First-principles data

According to DFT (r2SCAN), Pt₂PdW in P4/mmm has an EFG asymmetry parameter η at the W site of 0.00, a Vzz(Pd) of 2.39 ×10²¹ V/m², an EFG asymmetry parameter η at the Pd site of 0.00, a Pd quadrupolar coupling constant CQ (absolute value) of 38.1 MHz and a highest zero-field quadrupole resonance frequency of the Pd nuclei of 11.4 MHz.
According to DFT (r2SCAN), Pt₂RuHf in P4/mmm has an EFG asymmetry parameter η at the Hf site of 0.00 and an EFG asymmetry parameter η at the Ru site of 0.00.
According to DFT (r2SCAN), Ir₃ErB₂ in P6/mmm has an EFG asymmetry parameter η at the B site of 0.00.
At the r2SCAN+U level, Mn₆Mg₄RbO₁₅ in Im3̄m shows an EFG asymmetry parameter η at the Mn site of 0.00, a Mn quadrupolar coupling constant CQ (absolute value) of 15.5 MHz and a highest zero-field quadrupole resonance frequency of the Mn nuclei of 4.66 MHz.
At the DFT (r2SCAN) level, CoRu5Ir6 in Immm shows an EFG asymmetry parameter η at the Co site of 0.38.
According to DFT (r2SCAN), SnPt₆Cr in P4/mmm has an EFG asymmetry parameter η at the Cr site of 0.00, a Vzz(Sn) of 0.99 ×10²¹ V/m² and an EFG asymmetry parameter η at the Sn site of 0.00.
According to DFT (r2SCAN), TaPdPt in Ama2 has an EFG asymmetry parameter η at the Ta site of 0.01, a Vzz(Pd) of -5.04 ×10²¹ V/m² and an EFG asymmetry parameter η at the Pd site of 0.03.
At the DFT (r2SCAN) level, CeOsSi in P4/nmm shows an EFG asymmetry parameter η at the Si site of 0.00.
At the DFT (r2SCAN) level, CuAg₂SiSe₄ in I4̄ shows an EFG asymmetry parameter η at the Se site of 0.11.
According to r2SCAN+rVV10, Sn₃CaCs₄Cl₁₂ in Im3̄m has an EFG asymmetry parameter η at the Sn site of 0.00.
At the DFT (r2SCAN) level, Cs4KZn3F12 in Im-3m shows an EFG asymmetry parameter η at the Zn site of 0.00, a Zn quadrupolar coupling constant CQ (absolute value) of 15.3 MHz and a highest zero-field quadrupole resonance frequency of the Zn nuclei of 4.59 MHz.